First-principles data

| formula | space group | system | theory | remark | result |
|---|---|---|---|---|---|
| Ta3Si | P42/n | dilute Li solute | DFT-r2SCAN | - | heat of solution of Li on Si's site 1.89 eV; heat of solution of Li on Si's site at saturation 1.89 eV; change of volume by one atom of Li on Si's site -0.7 Å³; binding energy of Li on Si's site with a vacancy 0.10 eV |
| Ag2SiSTe2 | Cmc21 | - | DFT-r2SCAN | - | formation energy -0.18 eV/atom |
| In2ScSn | P4/mmm | - | DFT-r2SCAN | - | interband ε2 (0.5 eV) 98; interband ε2 (0.75 eV) 65; interband ε2 (1 eV) 47; interband ε2 (1.25 eV) 34; interband ε2 (1.5 eV) 31; interband ε2 (2 eV) 26 |
| Ba2H4Pd | Pnma | neutral Ba vacancy, Ba-rich | r²SCAN+rVV10 | - | formation energy 3.46 eV |
| Cu3SbSe3 | Pnma | Sb-on-Cu antisite, site 4c at 0.21 0.25 0.05 | DFT-HSE06 | further charges may be stable | transition level above valence band (+2/0) 0.50 eV; transition level below conduction band (+2/0) 0.82 eV; transition level above valence band (0/-1) 1.03 eV; transition level below conduction band (0/-1) 0.29 eV |
| AsCdP | I212121 | free carriers (electrons) | HSE06 + spin-orbit coupling | - | highest power factor over relaxation time (300 K) 5.3 ×10¹⁰ W/(m K² s); highest power factor over relaxation time (600 K) 17 ×10¹⁰ W/(m K² s); highest power factor over relaxation time (900 K) 33 ×10¹⁰ W/(m K² s) |
| GaAl6As5Sb2 | R3m | - | DFT-PBEsol | - | lowest optical phonon at the zone centre (negative if imaginary) 33.47 cm⁻¹; mean lattice thermal conductivity at 300 K 23.49 W/(m K); lattice thermal conductivity across the c axis at 300 K 27.99 W/(m K); lattice thermal conductivity along the c axis at 300 K 14.50 W/(m K); mean lattice thermal conductivity at 300 K with a single isotope of each element 23.74 W/(m K) |
| La3Al2Sn4 | C2/m | - | DFT-r2SCAN | - | mean Bader charge (La) 1.32 e; mean Bader charge (Al) 0.75 e; mean Bader charge (Sn) -1.36 e |
| GeRb4SnZn2 | Amm2 | - | DFT-r2SCAN | - | volume 37.1 Å³/atom |
| Al3Ti4 | P6/mmm | - | DFT-r2SCAN | - | density of states within about 0.2 eV of the Fermi level 0.532 states/eV per atom |
| trinickel boride(100) surface | Pnma | top layer Ni, then B | DFT-r2SCAN | - | tensile surface stress averaged over directions 3.6 N/m |
| BiO6SbSr2 | C2/m | - | r²SCAN+D4 | - | formation energy -2.27 eV/atom |
| Cu2In2S6Si | Cc | free carriers (electrons) | HSE06 + spin-orbit coupling | - | highest power factor over relaxation time (300 K) 2.0 ×10¹⁰ W/(m K² s); highest power factor over relaxation time (600 K) 5.4 ×10¹⁰ W/(m K² s); highest power factor over relaxation time (900 K) 9.4 ×10¹⁰ W/(m K² s) |
| La3Ga2AlO9 | P-3m1 | - | DFT-r2SCAN | - | volume 11.4 Å³/atom |
| Ge7Si3 | R3m | - | PET-OMAD-S (machine-learned potential) | - | formation energy 0.01 eV/atom |
| CdSeTeZn | P3m1 | -3% biaxial strain in the (0001) plane | DFT-HSE06 | without LO-TO splitting | highest zone-center phonon frequency 227 cm-1 |
| C4Nb2TaW | Pmm2 | - | DFT-r2SCAN | - | formation energy -0.25 eV/atom |
| FeGa2S3Se | P1 | - | DFT-r2SCAN | - | largest spin moment within a sphere 3.29 μB |
| Cu2Te4TiZn | P-42m | temperature: 600, bands: hse06, carriers: holes, doping: 19 | AMSET without the carriers' screening of phonons (r²SCAN's bands fitted to HSE06's, with spin-orbit coupling) | - | mobility of holes at 600 K by AMSET 45 cm²/(V s); mobility of holes at 600 K by AMSET along the second-best axis 66 cm²/(V s); share of polar phonons in the pure crystal's scattering of holes at 600 K 91 %; rate at which polar phonons scatter holes in the pure crystal at 600 K 56.4 per ps; mobility with 10¹⁹ holes per cm³ at 600 K by AMSET 33 cm²/(V s); conductivity with 10¹⁹ holes per cm³ at 600 K by AMSET 52 S/cm |
| C11H12N4 | P-1 | - | r²SCAN+rVV10 | - | hole mass (at 23° from [1−11]) 1.9 m_e; hole mass (at 11° from [111]) 4.2 m_e; hole mass (at 23° from the normal to the bc plane) 18 m_e |
| Ga6PtRh5 | Immm | - | DFT-r2SCAN | - | reflectance (450 nm) 46 %; reflectance (550 nm) 44 %; reflectance (633 nm) 50 %; reflectance (650 nm) 51 % |
| Ag5Al | P4/mmm | -0.75% uniaxial strain along [100] | PET-OMAD-S (machine-learned potential) | - | lowest optical phonon at the zone centre (negative if imaginary) 55.56 cm⁻¹ |
| LaSiZn3 | Fmm2 | - | r²SCAN+SOC | - | calculated band gap 0.00 eV |
| PtS2Se2Ta | Pm | - | DFT (LDA) | doubtful: it includes the strain energy of another functional's geometry | formation energy -0.64 eV/atom |